DFT results

| Compound | Space group | System | Functional | Remark | Maximum zone-center phonon frequency (no LO-TO splitting) [cm^-1] | observed |
|---|---|---|---|---|---|---|
| cubic perovskite GdAlO3 | - | - | r2SCAN | has imaginary modes; without LO-TO splitting | 760 | - |
| K2AgAuTe2 | P-6m2 | - | MACE-MPA-0 (machine-learned potential) | without LO-TO splitting | 144 | - |
| YNbO4 | Cmcm | - | PBEsol | without LO-TO splitting | 881 | YNbO4 (M fergusonite (monoclinic), C2/c): highest zone-centre phonon = 815 cm⁻¹ (powder, Raman-active modes only, Raman spectroscopy) |
| Ga3Al2P2Sb3 | R3m | +1% (0001) biaxial strain | r2SCAN | without LO-TO splitting | 382 | - |
| Ag2CdTiSe2Te2 | Fmm2 | - | PBEsol | without LO-TO splitting | 317 | - |
| δ-AuSn | - | - | r2SCAN | without LO-TO splitting | 155 | - |
| SnGe | P3m1 | - | PBEsol | without LO-TO splitting | 248 | - |
| SrZrSe3 | Pnma | - | r2SCAN+rVV10 | without LO-TO splitting | 271 | - |
| MgZnTe2 | P3m1 | - | r2SCAN+rVV10 | without LO-TO splitting | 268 | - |
| BaNi | P63/mmc | - | PBEsol | without LO-TO splitting | 270 | - |
| Na2Fe(SO4)2·2H2O | P21/c | - | r2SCAN+U | without LO-TO splitting | 3425 | - |
| Al5P4As | R3m | - | PET-OMat-S (machine-learned potential) | without LO-TO splitting | 462 | - |
| YPd5S | P4/mmm | - | MACE-MPA-0 (machine-learned potential) | without LO-TO splitting | 210 | - |
| LiNbIrAl | F-43m | - | PBEsol | without LO-TO splitting | 451 | - |
| ZrSn2C3 | Imm2 | - | PET-OMat-S (machine-learned potential) | without LO-TO splitting | 617 | - |
| Ba2InTeS5 | Cmc21 | - | r2SCAN+rVV10 | has imaginary modes; without LO-TO splitting | 334 | - |
| La2GeO4(CO3) | P-1 | - | r2SCAN | without LO-TO splitting | 1462 | - |
| Pb3CrO6 | Cmc21 | - | r2SCAN | without LO-TO splitting | 936 | - |
| B3As2Sb | P3m1 | - | PBEsol | without LO-TO splitting | 692 | - |
| InGa2BSb4 | Pm | - | MACE-MPA-0 (machine-learned potential) | without LO-TO splitting | 409 | - |
| Ga4Al2N4SbP | Cm | +3% (100) biaxial strain | PET-OMat-S (machine-learned potential) | without LO-TO splitting | 581 | - |
| FeAlH6 | R-3 | - | PET-OMat-S (machine-learned potential) | without LO-TO splitting | 1921 | - |
| BaGaSbO5 | C2/c | - | r2SCAN | without LO-TO splitting | 808 | - |
| Au4CuGa | Cmmm | - | MACE-MPA-0 (machine-learned potential) | without LO-TO splitting | 162 | - |
| La2ZrS5 | Pnma | - | r2SCAN | without LO-TO splitting | 331 | - |
| LaHg3Al | I4mm | constrained to the LaZn3Al lattice | PBEsol | without LO-TO splitting | 441 | - |
| Sr2Co3Ag4 | Fmmm | - | PBEsol | not the ground state; without LO-TO splitting | 197 | - |
| CoPt6Cu5 | Immm | - | PET-OMat-S (machine-learned potential) | without LO-TO splitting | 221 | - |
| Ag3Al5 | Pmmm | - | PET-MAD-S 1.6 (machine-learned potential) | without LO-TO splitting | 304 | - |
| LiLuO2 | I41/amd | - | HSE06 | without LO-TO splitting | 533 | - |
| B4PAs2Sb | R3m | -0.5% (11-20) biaxial strain | SevenNet-l3i5 (machine-learned potential) | without LO-TO splitting | 728 | - |
| MnRh | Pmma | - | HSE06 | not the ground state; doubtful; without LO-TO splitting | 264 | - |